{"formula": "Ta4NiPt", "sg": "I422", "xc": "BLYP", "unit cell volume (12 atoms) [Å³]": 208.5}
{"formula": "SrMg3Ge2", "sg": "Pn-3m", "xc": "PET-OMAD-S (machine-learned potential)", "unit cell volume (12 atoms) [Å³]": 310.0, "volume per atom [Å³]": 25.83}
{"formula": "MgHgSn2As4", "sg": "I-4", "xc": "PET-OMat-S (machine-learned potential)", "cell volume V [Å³]": 467.4, "number of atoms in the cell": 16}
{"formula": "WHf2S5Te", "sg": "P3m1", "xc": "r²SCAN+D3(BJ)", "unit-cell volume (9 atoms) [Å³]": 192.7}
{"formula": "CeP2Se6", "sg": "P42/m", "xc": "r²SCAN+rVV10", "unit-cell volume [Å³]": 507.6, "number of formula units Z": 2}
{"formula": "Ag5FI4", "sg": "I4/mmm", "xc": "PET-MAD-S 1.6+D3(BJ) (machine-learned potential)", "unit cell volume (Z = 2) [Å³]": 541.4}
{"formula": "La3Ge2Si", "sg": "Cmcm", "xc": "DFT (r2SCAN)", "volume of the conventional unit cell (Z = 8) [Å³]": 1275, "volume per atom [Å³]": 26.56}
{"formula": "TlRuO3", "sg": "R-3", "xc": "r²SCAN+rVV10", "cell volume (hexagonal axes) [Å³]": 473.1, "number of atoms in the cell": 30}
{"formula": "CaPd2P2", "sg": "I4/mmm", "xc": "DFT (r2SCAN)", "cell volume [Å³]": 166.5, "number of atoms in the cell": 10}
{"formula": "cubic cesium tin bromide", "sg": "Pm-3m", "xc": "DFT (PBEsol)", "volume of the conventional unit cell [Å³]": 193.7, "number of atoms in the cell": 5}
{"formula": "GeTeS", "sg": "P21/c", "xc": "r²SCAN+rVV10", "conventional cell volume (Z = 4) [Å³]": 345.6}
{"formula": "β-tin silicon", "xc": "DFT (PBEsol)", "conventional cell volume [Å³]": 60.13, "number of atoms in the cell": 4}
{"formula": "STO (SrTiO3)", "sg": "P63/mmc", "xc": "r²SCAN+U+rVV10", "conventional cell volume [Å³]": 368.1, "number of formula units Z": 6}
{"formula": "Tl2Ga2S3Se", "sg": "P3m1", "xc": "PBE+D3(BJ)", "volume of the unit cell [Å³]": 199.6, "number of atoms in the cell": 8, "volume per atom [Å³]": 24.95}
{"formula": "TaNbAsP", "sg": "Pc", "xc": "DFT (r2SCAN)", "unit cell volume [Å³]": 133.2, "number of atoms in the cell": 8}
{"formula": "IrTa2O7", "sg": "P4/mbm", "xc": "r²SCAN+rVV10", "cell volume (20 atoms) [Å³]": 253.6}
{"formula": "Mn4Fe3CoAl4", "sg": "I4mm", "xc": "DFT (PBEsol)", "unit cell volume [Å³]": 273.0, "number of atoms in the cell": 24, "volume per atom [Å³]": 11.37}
{"formula": "In3Ag2Co2Sb3", "sg": "P3m1", "xc": "DFT (r2SCAN)", "volume of the conventional unit cell [Å³]": 212.8, "number of atoms in the cell": 10}
{"formula": "NiAuIn", "sg": "F-43m", "xc": "TM", "volume of the conventional unit cell (12 atoms) [Å³]": 213.1, "volume per atom [Å³]": 17.76}
{"formula": "MgAg2GeS4", "sg": "I-42m", "xc": "DFT (LDA)", "unit-cell volume (16 atoms) [Å³]": 338.4}
{"formula": "K2TlBiCl6", "sg": "Pc", "xc": "r²SCAN+rVV10", "unit cell volume (20 atoms) [Å³]": 614.2}
{"formula": "BaCdTi2O6", "sg": "R3", "xc": "r²SCANh", "unit cell volume (hexagonal axes) [Å³]": 364.2, "number of formula units Z": 3}
{"formula": "Co8Si", "sg": "I4/mmm", "xc": "DFT (r2SCAN)", "volume of the unit cell [Å³]": 195.3, "number of atoms in the cell": 18, "volume per atom [Å³]": 10.85}
{"formula": "Ta2VO6", "sg": "C2/m", "xc": "r²SCAN+rVV10", "unit-cell volume [Å³]": 221.4, "number of formula units Z": 2}
{"formula": "alpha-nitrogen", "sg": "Pa-3", "xc": "HSE06+D3", "cell volume V [Å³]": 170.5, "number of atoms in the cell": 8}
{"formula": "Al3B5N8", "sg": "Pmm2", "xc": "rev-vdW-DF2", "volume of the unit cell [Å³]": 165.2, "number of formula units Z": 1}
{"formula": "AlGaP2", "sg": "P-4m2", "xc": "PBE+D3(BJ)", "conventional cell volume [Å³]": 81.99, "number of formula units Z": 1, "volume per atom [Å³]": 20.50}
{"formula": "K3Ta2NbS9", "sg": "P4/mmm", "xc": "r²SCAN+D3(BJ)-ATM", "cell volume (15 atoms) [Å³]": 337.7}
{"formula": "Zn4SnO5", "sg": "Iba2", "xc": "r²SCAN+rVV10", "volume of the unit cell (Z = 8) [Å³]": 1074}
{"formula": "lanthanum niobate (LaNbO4)", "sg": "P2/c", "xc": "DFT (r2SCAN)", "conventional cell volume [Å³]": 165.5, "number of atoms in the cell": 12}
{"formula": "ThMo6Se6S2", "sg": "R-3", "xc": "r²SCAN+rVV10", "cell volume V (hexagonal axes) [Å³]": 897.8, "number of atoms in the cell": 45, "volume per atom [Å³]": 19.95}
{"formula": "MgTaNbO6", "sg": "P-421m", "xc": "DFT (r2SCAN)", "conventional cell volume (Z = 2) [Å³]": 205.2, "volume per atom [Å³]": 11.40}